Within r2SCAN, Ag5 Al3 (space group No. 12) is found to have a ρ_calc of 7.82 g/cm³, an energy above the convex hull of competing phases of 19 meV per atom, a cohesion energy of 3.17 eV per atom and a density of states at the Fermi level of 0.24 per eV per atom.
Within DD-r2SCANH, Br2 Ca1 Cl1 K1 (space group No. 63) is found to have a computed E_g of 7.7 eV.
Within mBEEF, Ba2AuN (space group R3m) is found to have a V/N of 29 Å³/atom.
Within r2SCAN+rVV10, Cu1 Se6 Ta2 (space group No. 12) is found to have a density of electronic states at ε_F of 0.45 per eV per atom.
Within revTPSS, ZnTe (space group F-43m) is found to have an elastic stiffness constant C33 of 66.4 GPa, an elastic stiffness constant C44 of 31.0 GPa and an elastic stiffness constant C66 of 31.0 GPa. Measurements on it find a C44 of 31.3 GPa (B3, single crystal, 295 K).
Ca1 Cu1 S2 Sc1 Se1 (space group No. 63) was studied in r2SCAN shifted to the HSE06 gap, where its computed E_onset − E_g equals 0.22 eV, its photon energy at which the direct absorption coefficient reaches 10 μm⁻¹ equals 2.99 eV, its absorption coefficient at 589 nm from direct transitions equals 0.96 per μm and its ideal PCE at 0.5 μm absorber thickness (direct transitions only) equals 17.6 %.
Ca1 In3 Rh4 (space group No. 123) was studied in r2SCAN, where its enthalpy of formation equals -0.5 eV per atom.
K2 Se2 Zn1 (space group No. 72) was studied in r2SCAN, where its modulus of elasticity in shear equals 11 GPa and its elastic modulus equals 30 GPa.
Within PBEsol, Ag1 Pt1 (space group No. 123) is found to have an enthalpy of formation of 0.1 eV per atom.
Mg1 Pd1 Si2 Sr1 (space group No. 119) was studied in r2SCAN, where its Si–Si nearest-neighbor distance equals 2.38 Å, its Mg–Si nearest-neighbor distance equals 2.62 Å, its Pd–Si nearest-neighbor distance equals 2.62 Å and its Sr–Si nearest-neighbor distance equals 3.24 Å.
The Si(Hf)–V(Hf) pair in ferroelectric orthorhombic HfO₂ was studied in HSE06 (remark: the host may rearrange around Si_Hf–v_Hf(0); shallow levels aren't counted), where its maximum stable defect charge q equals 0 e.
The (201) surface of Ag2 O3 Pd1 (space group No. 12) was studied in r2SCAN, where its valence band maximum below the vacuum level equals 5.0 eV.
Within r2SCAN+rVV10, As1 Cr1 S3 (space group No. 62) is found to have an elastic stiffness C44 of 23.8 GPa, an elastic stiffness C55 of 22.5 GPa and an elastic stiffness C66 of 41.2 GPa.
amorphous As17Si9Se39.2Te34.8 was studied in a learned potential, where its volumetric mass density equals 4.542 g/cm³, its number density n equals 30.187 atoms/nm³ and its average CN equals 2.399.
Within HSE06, Sb1 Se5 (space group No. 10) is found to have an enthalpy of formation of 0.1 eV per atom.
Within PBEsol, the (210) surface of antiperovskite Er₃TlC is found to have a γ_surf of 1.6 J/m².